Calculated properties

trigonal BiGeTe₃ (101̄2) (P3̄1m), terminated by Te over Te, BiGe, Te and Te
functional: r2SCAN+rVV10
tensile surface stress averaged over directions: 0.2 N/m

cubic Laves phase YFe₂ (1 1 1), terminated by a half layer of Fe over Y
functional: r2SCAN meta-GGA
tensile surface stress averaged over directions: 2.4 N/m

SnNbS2 (P63/mmc), (10-10) surface, ending in Nb over Sn2S4
functional: r2SCAN meta-GGA
tensile surface stress averaged over directions: -0.2 N/m

tetragonal Sr₂Pt₄Al₃Sn (1 1 2) (P4̄m2), terminated by Al over Pt
functional: r2SCAN meta-GGA
tensile surface stress averaged over directions: 1.3 N/m

hexagonal SrPt₃Al₂ (101̄0) (P6/mmm), terminated by a half layer of SrPt over Al
functional: r2SCAN meta-GGA
tensile surface stress averaged over directions: 2.8 N/m

Sr4Ir6O19 (I23), (100) surface, ending in 2 O over IrO2
functional: r2SCAN meta-GGA
tensile surface stress averaged over directions: 0.2 N/m

MoRu6Al5 (Immm), (100) surface, ending in MoRu6Al5 over MoRu6Al5
functional: r2SCAN meta-GGA
tensile surface stress averaged over directions: 3.4 N/m

ErNi2B2 (C2/c), (11-1) surface, ending in Er over Ni
functional: r2SCAN meta-GGA
tensile surface stress averaged over directions: 1.5 N/m

hexagonal Sc₆IrTe₂ (101̄0) (P6̄2m), terminated by Sc over Te
functional: r2SCAN meta-GGA
tensile surface stress averaged over directions: -0.2 N/m

orthorhombic FeGaAl (0 1 0) (Pmmm), terminated by a half layer of Ga over FeAl
functional: r2SCAN meta-GGA
tensile surface stress averaged over directions: 1.1 N/m

BaPtGe3 (I4mm), (100) surface, ending in BaPtGe3 over BaPtGe3
functional: r2SCAN meta-GGA
tensile surface stress averaged over directions: 1.6 N/m

tetragonal FeCo₃ (1 1 0) (P4/mmm), terminated by FeCo₃ over FeCo₃
functional: r2SCAN meta-GGA
tensile surface stress averaged over directions: 2.3 N/m